DFT results

Pu<sub>3</sub>PaLi<sub>4</sub>S<sub>8</sub> in R-3m by DFT (r2SCAN) → formation energy relative to the convex hull 33 meV atom⁻¹, atomisation energy per atom 4.74 eV per atom, D(E<sub>F</sub>) 0.64 per eV per atom, band value of the electronic specific heat coefficient 24.0 mJ/(mol K²), calculated density 6.01 g/cm³, formation energy per atom including spin-orbit coupling -1.846 eV per atom
Al<sub>11</sub>Ba in I4<sub>1</sub>/amd by DFT (r2SCAN) → formation energy relative to the convex hull 47 meV atom⁻¹, atomisation energy per atom 3.53 eV per atom, D(E<sub>F</sub>) 0.44 per eV per atom, band value of the electronic specific heat coefficient 12.4 mJ/(mol K²), calculated density 3.18 g/cm³
Nb<sub>2</sub>Ta<sub>5</sub>Ti in I4/mmm by DFT (r2SCAN) → formation energy relative to the convex hull 31 meV atom⁻¹, atomisation energy per atom 7.14 eV per atom, D(E<sub>F</sub>) 1.38 per eV per atom, band value of the electronic specific heat coefficient 25.92 mJ/(mol K²), calculated density 13.2 g/cm³, formation energy per atom including spin-orbit coupling 0.017 eV per atom
Ca13In6F43 in R3 by DFT (r2SCAN) → formation energy relative to the convex hull 18 meV atom⁻¹, atomisation energy per atom 4.96 eV per atom, D(E<sub>F</sub>) 0.11 per eV per atom, band value of the electronic specific heat coefficient 15.5 mJ/(mol K²), calculated density 4.41 g/cm³